When holes in KNbF$_6$ (P4$_2$/mcm) is calculated with r2SCAN + SOC (remark: The holes are so heavy that they may hop rather than move in bands, which the calculation assumes), the peak τ-scaled power factor σS²/τ at 300 K is 7.2 ×10¹⁰ W/(m K² s) and the peak τ-scaled power factor σS²/τ at 900 K is 8.3 ×10¹⁰ W/(m K² s).

We ran DFT-r2SCAN on CeNi$_4$Si (Cmmm) and found that its incompressibility is 169 GPa.

We ran r2SCAN+rVV10 on a film of cubic FeCo(110) on rock-salt LiF(100) (remark: this method failed a lab check: work of separation) and found that its W$_{sep}$ is 0.423 J/m².

We ran r2SCAN + SOC on Ni3Zn (Cmmm) and found that its magnetocrystalline anisotropy energy per unit volume is 0.19 MJ/m³, its E$_{MAE}$ is 0.018 meV per magnetic atom, its anisotropy field B$_a$ is 1.3 T, its magnetic hardness parameter κ is 1.28, its theoretical limit of the magnetic energy product (BH)_max is 30 kJ/m³ and its magnetic polarization J (spin only) is 0.39 T.

We ran r2SCAN+rVV10 on SnSb (Cmcm) and found that its L* is 87, its a* (CIELAB colour) is 1, its CIE 1976 b* coordinate is -2 and its chroma C* is 3.

When MgHgSnS$_4$ (Imma) is calculated with r2SCAN + SOC, the spin splitting ΔE$_{VB}$ is 0.00 meV, the valence-band spin-splitting coefficient α is 0.00 eV Å, the spin-orbit-induced spin splitting in the conduction band is 0.00 meV and the spin-splitting coefficient α for conduction electrons is 0.00 eV Å.

We ran DFT-r2SCAN on Yb$_2$WO$_6$ (P2/c) and found that its total magnetic moment per atom is 0.22 μB per atom.

We ran r2SCAN+U on Y$_3$CrO$_6$ (R-3) (calculated at 600 K) and found that its 100 × F$_{cubic}$/F$_{harmonic}$ at classical thermal displacements is 20, its 4ph percentage of the scattering rate of heat-carrying modes is 4 and its percentage contribution of tunneling to thermal conductivity is 10.

We ran DFT-PBEsol on AgCuZrS$_3$ (Cmcm) and found that its atomic volume is 17.6 Å³/atom.

When a Pb-for-Mg substitution in MgRh$_2$ (Fd-3m) (with 25% lead) is calculated with TPSS, the mean density of states in a window of roughly ±0.4 eV centred on E$_F$ is 0.906 states/eV per atom.

We ran r2SCAN+rVV10 on a film of fcc Cu(111) on hexagonal Co(0001) and found that its W$_{sep}$ is 4.10 J/m², its d$_{min}$ (film–substrate) is 2.53 angstrom and its Φ(film) − Φ(substrate) is -0.0524 eV.

When K2Zn(SeO3)2 (R-3m) is calculated with DFT-r2SCAN, the root-mean-square displacement of K along one axis at 298 K is 0.137 angstrom, the root-mean-square displacement of Zn along one axis at 298 K is 0.097 angstrom, the root-mean-square displacement of Se along one axis at 298 K is 0.089 angstrom and the root-mean-square displacement of O along one axis at 298 K is 0.121 angstrom.

When orthorhombic BaSiN$_2$(010) grown on cubic GaN(110) is calculated with r2SCAN+rVV10 with HSE06 band edges, the E$_v$(film) - E$_v$(substrate) is 0.02 eV and the E$_c$(film) - E$_c$(substrate) is 1.16 eV.

We ran r2SCAN+rVV10 on C18H14N4O2 (P-1) and found that its dE_g/dP is -94.5 meV/GPa, its calculated V(dE_g/dV) is 1.23 eV, its calculated dE_g^dir/d ln V is 1.03 eV and its inverse volume compressibility is 13.1 GPa.

We ran DFT-HSE06 on Zn$_4$O$_3$S (I-42m) (under 12 GPa) and found that its calculated VBM–CBM gap is 2.53 eV.

We ran DFT-r2SCAN on RbSmO$_2$ (R-3m) (remark: 4f levels left out) and found that its E$_{hull}$ is 0.0 meV/atom and its mass per unit volume is 6.12 g/cm^3.

When Sr24ZrTi7O40 (I-4m2) is calculated with r2SCANh, the mass per unit volume is 4.81 g/cm^3 and the signed distance to the hull of all other phases (positive above) is 90 meV/atom.

When InAlF$_4$ (C2/m) is calculated with r2SCAN+rVV10, the atomic volume is 14.9 Å³/atom.

When ErMoC$_2$ (Pnma) is calculated with DFT-r2SCAN, the modulus of rigidity (G) is 118 GPa, the modulus of elasticity is 298 GPa, the Poisson coefficient is 0.27, the mass per unit volume is 9.39 g/cm^3, the inverse volume compressibility is 213 GPa and the universal anisotropy index A^U is 0.09.

We ran r2SCAN+rVV10 on beta-ZrNCl and found that its E$_{hull}$ is 0.0 meV/atom, its E$_{coh}$ is 6.22 eV atom⁻¹ and its mass per unit volume is 4.50 g/cm^3.

We ran DFT-HSE06 on a Se-for-Si substitution in SiN$_{1.333}$ glass (remark: this method missed its lab check in oxides; a learned potential made the glass; only 3 of 6 sites gave a value) and found that its site-to-site standard deviation of the vertical transition level (0 → -1) relative to the valence band maximum is 0.58 eV.

We ran r2SCAN shifted to the HSE06 gap on CsCm2Ti2NbO10 (Cm) and found that its zero-frequency electronic refractive index is 2.11, its electronic contribution to the dielectric constant is 4.44, its refractive index at a wavelength of 589 nm is 2.16, its long-wavelength refractive-index anisotropy is 0.062, its Δn at 589 nm is 0.061 and its Abbe number (ν$_d$) is 28.

We ran PBEsol+DMFT at 600 K with U = 4.1 eV, J = 0.6 eV and a fixed double counting on ZrTiCr2SnGe (Pmc21) (u: 4.1, j: 0.6, double counting: fixed, bands: pbesol, kelvin: 600) and found that its magnetic-ion share of the DMFT DOS at the gap edge where that share is smaller (0 if gapless or if a wide band sets the gap) is 0.00 %.

We ran DFT-r2SCAN on SrAu$_6$Ge$_2$ (P4/mmm) and found that its C11 is 135 GPa, its C12 is 52.8 GPa, its C13 is 92.1 GPa, its C33 is 136 GPa, its C44 is 34.3 GPa and its C66 is 5.1 GPa.

We ran DFT-HSE06 on an O-for-I substitution in PbIBr (Pnma) (remark: further charges may be stable) and found that its (-1/0) thermodynamic transition level above the valence band edge is 0.50 eV and its (-1/0) thermodynamic transition level below the conduction band edge is 2.76 eV.

We ran DFT-r2SCAN on SrPbGeO$_4$ (P2$_1$2$_1$2$_1$) and found that its C44 is 38.6 GPa, its C55 is 44.0 GPa and its C66 is 29.8 GPa.

When interstitial F in HfZr4N (C2/c) is calculated with DFT-r2SCAN, the binding energy of an extra fluorine atom to the host lattice is 4.34 eV, the effective volume of one added fluorine atom is 3.7 Å3 and the Δμ$_{tot}$ of the cell upon incorporation of a single F atom is 0.00 μB.

We ran r2SCAN+rVV10 on Tl$_3$ScPa$_2$Te$_6$ (C2/m) and found that its calculated full band gap of the gapped spin channel is 1.18 eV.

When CaPuPd$_2$P$_2$ (P-3m1) is calculated with DFT-r2SCAN, the total magnetic moment per atom is 0.00 μB per atom.

We ran DFT-HSE06 on a Nb-for-Hf substitution in BaHfN$_2$ (P4/nmm) and found that its (0/+1) thermodynamic transition level above the valence band edge is 2.08 eV and its (0/+1) thermodynamic transition level below the conduction band edge is 0.21 eV.

When YZrP$_2$ (R-3m) is calculated with DFT-r2SCAN, the ε$_2$ at 3 eV excluding the intraband (Drude) term is 10 and the ε$_2$ at 5 eV excluding the intraband (Drude) term is 10.

When Ni$_9$InSn$_2$ (P4/mmm) is calculated with DFT-r2SCAN, the N(E$_F$) with SOC is 0.66 per eV per atom.